First-principles data

## CsNaTe [P4/nmm], holes
HSE06+SOC results
peak thermoelectric power factor per relaxation time at 300 K: 3.8 ×10¹⁰ W/(m K² s)
peak thermoelectric power factor per relaxation time at 600 K: 8.4 ×10¹⁰ W/(m K² s)
peak thermoelectric power factor per relaxation time at 900 K: 16 ×10¹⁰ W/(m K² s)

## C18H6F18N2 [P-1, no. 2]
r2SCAN+rVV10 results
NN C–H separation: 1.08 Å
NN C–F separation: 1.33 Å
NN C–N separation: 1.33 Å
NN C–C separation: 1.38 Å

## Be1 Cd3 Se4 [P-43m, no. 215]
HSE06 results
calculated E_g (direct): 2.12 eV

## WMoSe2S2 [P-6m2], Re on Mo's site, in the growth that favours it most
r2SCAN+rVV10 with HSE06 band edges results
defect formation energy of the +1 charge state for E_F at the valence band edge: -0.26 eV
defect formation energy of the 0 charge state for E_F at the valence band edge: 0.95 eV

## R-3m Bi2Te2Se(0001) on Fdd2 Sr3P4(010)
r2SCAN+rVV10 results
interfacial work of separation: 0.47 J m⁻²
minimum atom–atom distance between film and substrate: 3.16 Å

## Ce4OS4Cl2 [Cmc21]
r2SCAN results
Bader partial charge averaged over Ce sites: 1.97 e
Bader partial charge averaged over O sites: -1.34 e
Bader partial charge averaged over S sites: -1.25 e
Bader partial charge averaged over Cl sites: -0.77 e

## beta-BFO [Pnma, no. 62], neutral O vacancy (V_O), Wyckoff position 8d at (0.2, 0.55, 0.69), in the O-rich limit
r2SCAN+U results
remark: Another defect let the crystal relax to a form that is 4 meV per atom lower, so the crystal is unstable at 0 K
formation energy: 3.58 eV

## kyawthuite (bismuth antimonate), Pb at the Bi position (Pb_Bi)
r2SCAN with HSE06 band edges results
acceptor ionization energy (1-/0): 1.36 eV
charge-state transition level (1-/0) under the CBM: 2.93 eV

## MnTaO5 [Pnma]
r2SCAN+U results
electron band mass: 2.40 m₀

## Ce2Ru2Al, (010) film, about 10 Å thick, with La for the outermost Ce
LDA results
electronic density of states near the Fermi level (within about 0.2 eV): 0.986 states/eV per atom

## Al1 Li1 Rb2 Sb2 [Ibam, no. 72]
r2SCAN+rVV10 results
n(Rb 4p) per atom summed over filled states: 6.0
rubidium 4p band centre (filled states only, valence band top at zero): -11.95 eV
n(Al 3p) per atom summed over filled states: 2.0
n(Sb 5s) per atom summed over filled states: 1.6
antimony 5s band centre (filled states only, valence band top at zero): -8.38 eV
n(Sb 5p) per atom summed over filled states: 4.3

## C8H11Br3Ti [P-1, no. 2]
r2SCAN+rVV10 results
NN C–H separation: 1.08 Å
NN C–C separation: 1.41 Å
NN Ti–C separation: 2.31 Å
NN Ti–Br separation: 2.39 Å

## BeCdSi2P4 [I-4]
r2SCAN results
Bader partial charge averaged over Be sites: 1.61 e
Bader partial charge averaged over Cd sites: 0.59 e
Bader partial charge averaged over Si sites: 2.11 e
Bader partial charge averaged over P sites: -1.60 e

## Au1 Cr1 S2 [R-3m, no. 166], for T = 600 K
r2SCAN results
cubic force at classical thermal amplitudes (% of harmonic): 24
percentage contribution of four-phonon processes to the scattering of heat-carrying phonons: 28
percent of lattice heat conduction due to interband phonon tunneling: 1

## In2 Sc1 Se6 Tl3 [C2/m, no. 12]
the study of doping limits (r2SCAN+rVV10, against HSE06's band edges) results
n-type dopability limit below the conduction-band minimum (CBM): -0.42 eV

## GeSi5 [P-3m1], +1% uniaxial strain along [0001]
GFN1-xTB (tight binding) results
hole effective mass m_h* harmonically averaged over directions: 0.241 m₀
energy relative to the unstrained structure: 0.945 meV/atom
stress along the uniaxial loading direction (positive for tension): 1.357 GPa

## Ca2RhIr3Sb4 [P-4m2]
r2SCAN results
N(E_F) including spin-orbit coupling: 0.42 per eV per atom

## As1 Cd1 P1 Sn1(01-12) surface [R3m, no. 160], outermost layer half a plane of Cd, subsurface AsP and, on the other side, outermost layer half a plane of Cd, subsurface Sn
r2SCAN+rVV10 results
mean specific surface energy: 0.82 J m⁻²
mean direction-averaged surface stress (tensile positive): 1.1 N/m

## FeCr(PO4)2 [P21/m]
r2SCAN+U and HSE06 results
electronic part of the relative permittivity (ε_el): 3.53
ionic dielectric constant: 4.87
refractive index (RI): 1.88
Δn: 0.059
normal-incidence reflectivity from ε_∞: 0.093
electronic polarizability: 14.5 Å³ per formula unit

## Cu4 Fe1 S1 Se3 [Cm, no. 8]
r2SCAN results
volumetric mass density: 5.772 g/cm^3
mean nearest-neighbor separation: 2.323 Å
cell length a: 7.743 Å
lattice parameter b: 7.812 Å
lattice constant c: 6.697 Å
cell angle beta (conventional cell): 124.7 deg

## Li1 Ni8 Si2 [Immm, no. 71]
r2SCAN results
cell volume per atom: 10.7 Å^3/atom

## NiP3 on Si(111)
r2SCAN results
interface energy E_int: 0.74 J m⁻²

## CrGeTe4 [Imma]
r2SCAN+rVV10 results
plasma energy: 2.73 eV
root-mean-square Fermi velocity: 3.79 ×10⁵ m/s
λ × ρ_0: 27.9 ×10⁻¹⁶ Ω m²
minimum plasma frequency: 2.43 eV
maximum Drude plasma frequency: 3.23 eV
ρλ product along the best axis: 21.3 ×10⁻¹⁶ Ω m²

## As2 Ga6 P3 Sb1 [Cm, no. 8]
LDA results
enthalpy of mixing ΔH_mix from the Cm end members Ga2PAs and Ga2PSb: 12.52 meV/atom